Calculated properties

* tetragonal LaZnSi [#119], (100) facet, 6.3 Å thick film: PBEsol surface energy 1.4 J/m2
* Sc5Cu4Al [P4/mmm], +3% uniaxial strain along [100]: r²SCAN volume 18 Å³/atom
* tetragonal Mn4NiSb2 [#140]: r²SCAN mean surface energy of the equilibrium shape 0.77 J/m², share of the equilibrium shape on its main form of face 64 %, flatness of the equilibrium shape 1, elongation of the equilibrium shape 1.39, sphericity of the equilibrium shape 0.86, formation energy of a 5 nm particle -0.074 eV per atom
* orthorhombic CrRu3P2 [#26]: r²SCAN field gradient Vzz (Cr) -1.77 ×10²¹ V/m², field gradient's asymmetry (Cr) 0.31, quadrupole coupling size (Cr) 6.43 MHz, highest NQR line (Cr) 3.27 MHz
* Ta(110) [Im-3m]/CdS(110) [F-43m] contact: r2SCAN+rVV10 with HSE06 band edges (remark: this method failed a lab check: a barrier's change between two metals on one substrate) electron barrier -0.19 eV, hole barrier 2.30 eV
* orthorhombic BaCoRhAsP [#21], (2+2) SL: r²SCAN volume 20 Å³/atom
* WMoNiRu [Pmmm]: r²SCAN (remark: metallic, and in good metals electrons carry most of the heat) electronic thermal conductivity by Wiedemann Franz at 300 K 53 W/(m K), bulk over shear modulus 2.31, longitudinal sound speed 5.91 km/s, transverse sound speed 3.10 km/s, mean sound speed 3.46 km/s, Debye temperature 430 K, minimum lattice thermal conductivity 1.2 W/(m K)
* tetragonal NiGe [#129]: r²SCAN elastic constant (C11) 162 GPa, elastic constant (C12) 144 GPa, elastic constant (C13) 107 GPa, elastic constant (C33) 347 GPa, elastic constant (C44) 78.4 GPa, elastic constant (C66) 97.9 GPa
* rhombohedral Ba2Pd3In [#166]: r²SCAN interband ε2 (0.5 eV) 42, interband ε2 (0.75 eV) 43, interband ε2 (1 eV) 42, interband ε2 (1.25 eV) 22, interband ε2 (1.5 eV) 15, interband ε2 (2 eV) 13
* glassy GeSbSe (atomic ratio Ge:Sb:Se = 24:6:70): r2SCAN+D3 (remark: a learned potential made the glass) formation energy -0.160 eV/atom
* BaSr2Mg2 [Cmcm]: r²SCAN nearest neighbours (Sr–Mg) 3.59 Å
* tetragonal Cs2YbBr4 [#139]: r2SCAN+rVV10 nearest neighbours (Yb–Br) 2.80 Å, nearest neighbours (Cs–Br) 3.55 Å